{"compound": "ThSbN", "space_group": "I4/mmm", "method": "DFT (r2SCAN)", "volume of the conventional unit cell (Z = 4) [Å³]": 283.4}
{"compound": "KMn2H6", "space_group": "Fm-3m", "method": "DFT (r2SCAN)", "volume of the conventional unit cell [Å³]": 417.2, "number of atoms in the cell": 36}
{"compound": "RbBeI3", "space_group": "C2/m", "method": "DFT (PBEsol)", "volume of the conventional unit cell (Z = 4) [Å³]": 753.4}
{"compound": "In5AlP6", "space_group": "Pm", "method": "hybrid DFT (HSE06)", "volume of the conventional unit cell (Z = 1) [Å³]": 296.6}
{"compound": "CoCuAl3", "space_group": "R3m", "method": "DFT (PBEsol)", "volume of the conventional unit cell (hexagonal axes) [Å³]": 204.0, "number of atoms in the cell": 15}
{"compound": "TlSmS2", "space_group": "R-3m", "method": "r2SCAN+rVV10", "volume of the conventional unit cell (hexagonal axes) [Å³]": 323.0, "number of atoms in the cell": 12}
{"compound": "Th3P4-type Th3Sb4", "method": "hybrid DFT (HSE06)", "volume of the conventional unit cell [Å³]": 833.0, "number of formula units Z": 4}
{"compound": "VMo4GeSi2", "space_group": "I4/mcm", "method": "PET-OMat-S (machine-learned potential)", "volume of the conventional unit cell (Z = 4) [Å³]": 461.0, "volume per atom [Å³]": 14.40}
{"compound": "HgBe3S3Se", "space_group": "R3m", "method": "DFT (PBEsol)", "volume of the conventional unit cell (hexagonal axes) [Å³]": 413.8, "number of atoms in the cell": 24, "volume per atom [Å³]": 17.24}
{"compound": "Lu2CoGa8", "space_group": "P4/mmm", "method": "MACE-MPA-0 (machine-learned potential)", "volume of the conventional unit cell [Å³]": 193.5, "number of formula units Z": 1}
{"compound": "Ra2PbF6", "space_group": "Immm", "method": "DFT (r2SCAN)", "volume of the conventional unit cell (18 atoms) [Å³]": 363.1, "volume per atom [Å³]": 20.17}
{"compound": "MoO3", "space_group": "P4/nmm", "method": "DFT (PBEsol)", "volume of the conventional unit cell [Å³]": 112.4, "number of formula units Z": 2}